Q: What does r²SCAN give for Ir1 Ni1 Si1 (space group F$\bar{4}$3m)?
A: The total spin moment per formula unit is 0.00 μB.

Q: What does GGA-PBEsol give for rutile-type VF$_2$ (remark: other calculations of this phase find no net moment)?
A: The net magnetic moment is 3.0 μB/formula unit.

Task: estimate the GGA-PBEsol result for C1 K1 N1 O1 (space group Pnma).
Answer: magnetic moment per formula unit 0.00 μB

Task: estimate the GGA-PBE result for Tl3TaS4 (space group P63).
Answer: net magnetic moment 0.00 μB per formula unit

Q: What does r²SCAN+rVV10 give for Ba1 Be4 Ca1 N4 (space group P4/mcc)?
A: The magnetic moment per formula unit is 0.00 μB.

Task: estimate the r²SCAN result for Cr1 Ga1 Ta1 (space group Imma).
Answer: total magnetic moment 0.00 μB per formula unit

Q: What does r²SCAN give for Li5 O5 Th1 (space group C2/m)?
A: The total magnetization is 1.00 μB per formula unit.

Task: estimate the HSE result for As4 Ga1 In4 Sb1 (space group I$\bar{4}$).
Answer: magnetic moment 0.00 μB/formula unit

Q: What does PBE+U give for F6 Mn1 Ni1 Rb2 (space group R3m) (remark: another spin order may be lower)?
A: The M$_{tot}$ per f.u. is 2.0 μ_B.

Q: What does r²SCAN+rVV10 give for Be1 Ni1 S2 (space group P$\bar{4}$m2)?
A: The net moment is 0.00 μB/formula unit.

Q: What does r²SCAN give for Nb1 O1 Sc3 (space group Pm$\bar{3}$m)?
A: The total magnetization is 1.03 μB per formula unit.

Task: estimate the r²SCAN result for C1 Mn1 Ti3 Zn2 (space group Fd$\bar{3}$m).
Answer: total spin moment 2.19 μB/formula unit

Q: What does r²SCAN give for O7 Rb2 Sb2 V2 (space group P$\bar{3}$m1)?
A: The net moment per formula unit is 0.00 μB.

Q: What does r²SCAN give for C4 Er1 Hf1 (space group Pmmm) (remark: another spin order may be lower)?
A: The total magnetic moment per formula unit is 2.77 μB.

Task: estimate the r²SCAN+rVV10 result for Am1 Cl2 Se2 (space group C2/m).
Answer: magnetic moment 0.00 μB/formula unit

Task: estimate the r²SCAN result for Al5Sb3Te3 (space group Pmm2).
Answer: magnetic moment 0.00 μB/formula unit

Task: estimate the GGA-PBEsol result for Al3 Ni2 U1 (space group P6/mmm) (remark: not the ground state).
Answer: total spin moment 1.61 μB per formula unit

Q: What does r²SCAN+rVV10 give for Ge1 N1 (space group P6$_3$/mmc)?
A: The total magnetic moment is 0.00 μB/formula unit.

Task: estimate the HSE result for Ag2MgGeTe4 (space group I-4).
Answer: total spin moment per formula unit 0.00 μB

Q: What does r²SCAN give for Zr3TcOs2 (space group P-3m1)?
A: The magnetic moment is 0.00 μB per formula unit.

Task: estimate the r²SCAN+U result for Fe4 O9 Ti2 (space group Cc).
Answer: net magnetic moment 0.00 μB/formula unit

Q: What does r²SCAN+rVV10 give for Li2InGaTe4 (space group I-4)?
A: The magnetic moment per formula unit is 0.00 μB.

Q: What does GGA-PBE give for B6 Hf1 Tb2 (space group P6/mmm) (remark: 4f moments left out)?
A: The total spin moment is 0.00 μB per formula unit.

Task: estimate the LDA result for Re1 S2 Se2 V1 (space group P$\bar{6}$m2).
Answer: total spin moment 0.00 μB/formula unit

Task: estimate the vdW-DF-cx result for Bi2 Fe1 O6 Ru1 (space group R3) (remark: another spin order may be lower).
Answer: net magnetic moment 5.19 μB/formula unit

Q: What does GGA-PBEsol give for Ba2VO3 (space group C2/m)?
A: The total magnetic moment per formula unit is 0.00 μB.

Q: What does r²SCAN give for In1 N1 Rh3 (space group Pm$\bar{3}$m) (remark: the magnetic order is undecided)?
A: The total spin moment is 0.7 μB/formula unit.

Q: What does r²SCANh give for As1 La4 P3 (space group R$\bar{3}$m)?
A: The total magnetization is 0.00 μB per formula unit.

Q: What does HSE give for hexagonal Pd$_2$Ge (space group P$\bar{6}$2m)?
A: The magnetic moment is 0.00 μB per formula unit.

Task: estimate the OFR2 result for Cr2 Se4 Zn1 (space group Fd$\bar{3}$m).
Answer: magnetic moment 6.00 μB/formula unit

Q: What does GGA-PBE give for K3 Se4 Ta1 (space group P$\bar{4}$3m)?
A: The magnetic moment is 0.00 μB/formula unit.

Task: estimate the r²SCAN result for SrLaAl4 (space group F-43m).
Answer: net moment 0.00 μB/formula unit